- Ga2Si2O7 [P21/c], interstitial O: r2SCAN with HSE06 band edges (remark: further charges may be stable) number of unpaired spins in charge state +2 0.00, number of unpaired spins in charge state +1 1, number of unpaired spins in charge state 0 0.00, number of unpaired spins in charge state -2 0.00
- ZnSr2SbAs [Cmc21, no. 36]: r2SCAN and r2SCAN+rVV10 (remark: signs depend on the cell's orientation) 51 component of the linear electro-optic tensor r -1.46 pm/V, 23 component of the linear electro-optic tensor r -1.04 pm/V, 13 component of the linear electro-optic tensor r -0.82 pm/V, 33 component of the linear electro-optic tensor r -0.20 pm/V, 42 component of the linear electro-optic tensor r 0.10 pm/V
- double perovskite TaCrSr2O6: r2SCAN+U (remark: has imaginary modes) frequency of the most unstable phonon mode -92 cm-1, frequency of the highest phonon mode 869 cm-1
- film of VTc (110) on tungsten monoboride (112): r2SCAN+rVV10 work of separation (WoS) 5.51 J/m2, shortest distance across the interface 2.19 angstrom, work function of VTc minus that of WB -0.07 eV
- Cu2ZnSiSe4 [Pmn21], electrons: r2SCAN+SOC (S²σ/τ)_max at room temperature 3.3 ×10¹⁰ W/(m K² s), (S²σ/τ)_max at T = 600 K 13 ×10¹⁰ W/(m K² s), (S²σ/τ)_max at T = 900 K 29 ×10¹⁰ W/(m K² s)
- Ga2U [P6/mmm, no. 191]: DFT (r2SCAN) nearest-neighbour Ga–Ga distance 2.45 angstrom, shortest U–Ga bond length 3.19 angstrom
- europium dicarbide [I4/mmm, no. 139]: DFT (r2SCAN) stiffness coefficient c11 112 GPa, stiffness coefficient c12 37.9 GPa, stiffness coefficient c13 -3.8 GPa, stiffness coefficient c33 248 GPa, stiffness coefficient c44 7.9 GPa, stiffness coefficient c66 56.6 GPa
- Fe5ThP3 [Pnma, no. 62]: DFT (r2SCAN) shortest Fe–P bond length 2.29 angstrom, shortest Th–P bond length 2.90 angstrom